DFT results

[r2SCAN+rVV10] SrPtGa6 (P4/mmm, No. 123): transport spin polarisation Pt (negative for minority spin) = 0.0 %, root mean square Fermi velocity = 9.14 10⁵ m/s, minimum plasma energy ħω_p over all directions = 3.70 eV, resistivity–MFP product = 16.0 10⁻¹⁶ Ω m², resistivity–mean free path product along the most favorable axis = 12.6 10⁻¹⁶ Ω m², ρλ along the worst axis = 33.8 10⁻¹⁶ Ω m²
[PET-OMAD-S (machine-learned potential)] CdHgSeTe (R3m, No. 160): VRH shear modulus G = 12.02 GPa, Hill Young's modulus EH = 33.12 GPa, elastic stiffness constant C11 = 68.02 GPa, elastic stiffness constant C12 = 37.50 GPa, elastic stiffness constant C13 = 31.10 GPa, elastic stiffness constant C33 = 69.74 GPa
[PBE+U] Sr2CoMoO6 (C2/m, No. 12): mass per unit volume = 5.56 g/cc
[DD-r2SCANH] LBO (LiB3O5): calculated band-gap energy = 10.78 eV; vs experimental value: band gap 7.78 eV (298 K, direct)
[GFN1-xTB (tight binding)] Pb4TeSe3 (Pm-3m, No. 221): θD from the mean sound velocity = 256.6 K
[DD-r2SCANH with spin-orbit coupling] BaB2O4 (R-3c, No. 167): calculated band-gap energy = 8.31 eV; vs experimental value: BaB2O4 (β, R3c): band gap 6.43 eV (single crystal, 298 K, direct)
[r2SCAN+rVV10] HgInSbTe (R3m, No. 160): enthalpy of formation = -0.20 eV per atom
[G₀W₀@r2SCAN (with r2SCAN's spin-orbit coupling added)] IrSeI (F-43m, No. 216): calculated G0W0+SOC direct band gap = 1.66 eV, calculated offset of the smallest direct gap above the band gap in G0W0 with SOC = 0.00 eV
[a test of r2SCAN+U's magnetic order (no splitting calculated)] CsCrF4 (P-62m, No. 189): mean AM spin splitting at the HSE06 level = 0.000 eV
[r2SCAN+rVV10] LiZr2Te3 (P63/mmc, No. 194): calculated band-gap energy = 0.00 eV
[r2SCAN] AuCu3-type ScIn3 (Pm-3m): mass per unit volume = 7.14 g/cc, energy above the lowest-energy combination of other phases = -46 meV/atom, cohesive energy per atom = 3.20 eV per atom, DOS at the Fermi level = 0.52 per eV per atom
[r2SCAN] ZrNi2Be3 (P6/mmm): bulk modulus K = 163 GPa